First-principles data

r2SCAN run on Sr3BO5 (I4/mcm) finished: B–O nearest-neighbor distance = 1.48 Å, Sr–O nearest-neighbor distance = 2.49 Å
r2SCAN run on CaAg3F6 (Cmmm) finished: ⟨V_Bader⟩(Ag) = 20.4 Å^3, ⟨V_Bader⟩(Ca) = 11.7 Å^3, ⟨V_Bader⟩(F) = 14.1 Å^3
r2SCAN run on monoclinic lithium metavanadate (remark: without LO-TO splitting) finished: highest Γ-point phonon frequency = 1005 cm-1
HISS run on YZn2Ge2(001) (Cmcm), slab thickness = 4.0 Å (remark: doubtful) finished: D(E) averaged from about 0.2 eV below to about 0.2 eV above E_F = 0.281 states/eV per atom
r2SCAN run on TiNbO2 (R-3m) finished: B_0 = 241 GPa
r2SCAN run on YRuGa (Pnma) finished: elastic constant C11 = 146 GPa, elastic constant C12 = 80.3 GPa, elastic constant C13 = 89.9 GPa, elastic constant C22 = 186 GPa, elastic constant C23 = 105 GPa, elastic constant C33 = 166 GPa
r2SCAN run on Co3Al2Si(001) (P4/mmm), terminated by a half layer of Si over Co finished: isotropic part of the surface stress tensor (positive for tension) = 2.0 N/m
r2SCAN run on Nb3Mo3SnGe (R3) finished: Nb–Mo nearest-neighbor distance = 2.51 Å, Nb–Ge nearest-neighbor distance = 2.84 Å, Mo–Sn nearest-neighbor distance = 2.86 Å
r2SCAN with spin–orbit coupling run on Na2MgSn2S6 (C2/m) finished: valence-band spin splitting = 0.00 meV, linear-in-k valence-band spin-splitting parameter = 0.00 eV Å, conduction-electron spin splitting = 0.00 meV, k-linear conduction-band spin-splitting coefficient = 0.00 eV Å
PBEsol run on RhAl2Cu2 (P4/m), biaxial ε_∥ = -1.5%, (001) plane finished: V/N = 13 Å3/atom
r2SCAN run on K3CaHP2O8 (C2/m) finished: V/N = 14 Å3/atom
r2SCAN+rVV10 run on MgSO4·5H2O (P-1) finished: Mg root mean square displacement (1D RMSD) at 298 K = 0.109 Å, H root mean square displacement (1D RMSD) at 298 K = 0.189 Å, S root mean square displacement (1D RMSD) at 298 K = 0.099 Å, O root mean square displacement (1D RMSD) at 298 K = 0.135 Å
r2SCAN run on PdRhTeO6 (P-31c) finished: B_0 = 153 GPa
phonons at Γ and the response to a field (r2SCAN+rVV10) run on Cu2BeGeTe4 (I-4) finished: ε_s (AMSET input) = 15.2, effective energy of the polar optical phonons = 26 meV
r2SCAN run on LaCeHgO2 (I4mm) finished: density of states at the Fermi energy = 0.47 per eV per atom
r2SCAN run on AuAlS2 (I-42d) finished: harmonic mean of the directional hole effective masses = 0.800 m_0